Crystal  Symmetry  Theory  Remark  Result
SrMn<sub>2</sub>C<sub>2</sub>  I4/mmm  GGA-PBEsol  doubtful: it relaxed to a cell whose proportions differ from the given one's by over 8%  cell volume V (Z = 2) 130.6 Å³
MgAg<sub>2</sub>  Cmcm  GGA-PBEsol  -  cell volume 206.7 Å³; number of atoms in the cell 12
HfNbC<sub>2</sub>  P4/mmm  GGA-PBE  -  cell volume V (Z = 1) 46.94 Å³
Hf<sub>3</sub>FeRh<sub>2</sub>  P4/mmm  r²SCAN  -  cell volume V 100.6 Å³; number of formula units Z 1
ordered Mg<sub>0.25</sub>Zn<sub>0.75</sub>S<sub>0.5</sub>Te<sub>0.5</sub>  Cm  SevenNet-l3i5 (machine-learned potential)  -  volume of the unit cell (16 atoms) 413.2 Å³
magnesium tetraboride  Pnma  r²SCAN  -  volume of the conventional unit cell 177.2 Å³; number of atoms in the cell 20
CoAl<sub>7</sub>  Fm-3m  GGA-PBEsol  -  conventional cell volume 471.4 Å³; number of formula units Z 4
Hf<sub>3</sub>SnO<sub>8</sub>  Amm2  SevenNet-l3i5 (machine-learned potential)  -  volume of the unit cell 276.5 Å³; number of formula units Z 2
zirconium orthosilicate  Cmmm  PET-OMAD-S (machine-learned potential)  -  volume of the unit cell (12 atoms) 123.2 Å³
PrO(NO3)  Pcca  r2SCAN+D4  -  conventional cell volume 302.2 Å³; number of formula units Z 4
InGa<sub>3</sub>N<sub>3</sub>As  P3m1  r2SCAN+rVV10  -  unit-cell volume (Z = 1) 118.9 Å³
Ba<sub>2</sub>MgAs<sub>2</sub>  Cmc2<sub>1</sub>  r²SCAN  -  volume of the conventional unit cell 655.2 Å³; number of formula units Z 4
GaNF  C2/m  r2SCAN+rVV10  -  unit cell volume 220.8 Å³; number of formula units Z 4
L10 NiPd  P4/mmm  TM  -  unit cell volume (Z = 1) 25.40 Å³
Bi<sub>2</sub>Te<sub>2</sub>Se  P2<sub>1</sub>/m  r²SCAN  -  volume of the conventional unit cell (Z = 2) 341.3 Å³
ordered Hf<sub>0.2</sub>Zr<sub>0.4</sub>Ti<sub>0.4</sub>N  R3m  r²SCAN  -  unit-cell volume (hexagonal axes) 329.1 Å³; number of atoms in the cell 30; volume per atom 10.97 Å³